Within PBE, ordered Ba0.5Ca0.5ZrO3 (space group Cmmm, #65) is found to have a unit cell volume (20 atoms) of 287.8 Å³ and a volume per atom of 14.39 Å³.
ordered Hg0.5Zn0.5Te (space group P3m1, #156) was studied in PBE, where its unit cell volume equals 133.8 Å³ and its number of atoms in the cell equals 4.
Within rVV10, Rh3Th7 (space group P63mc, #186) is found to have a unit cell volume (20 atoms) of 571.4 Å³ and a volume per atom of 28.57 Å³.
V3MgCu4KO13 (space group P21/m, #11) was studied in r2SCAN, where its unit cell volume (Z = 2) equals 526.7 Å³.
Within HSE06, AgBTe2 (space group C2/m, #12) is found to have a unit cell volume (16 atoms) of 401.4 Å³.
Si2GeSn (space group R3m, #160) was studied in PBEsol, where its unit cell volume (hexagonal axes) equals 287.6 Å³, its number of formula units Z equals 3 and its volume per atom equals 23.96 Å³.
Within r2SCAN, Co3FeTi2Si2 (space group Pn-3m, #224) is found to have a unit cell volume (Z = 2) of 185.0 Å³.
Within r²SCAN+rVV10, HoScS3 (space group R32) is found to have a unit cell volume (hexagonal axes, Z = 6) of 684.6 Å³ and a volume per atom of 22.82 Å³.